DFT results

GGA-PBEsol run on pyrite-type PtO2, biaxial ε_∥ = -2.4%, (111) plane finished: volume per atom = 9.6 A^3/atom
r²SCAN run on ZnCrTiS4 [Imma] finished: largest sphere-integrated spin magnetisation = 2.77 Bohr magnetons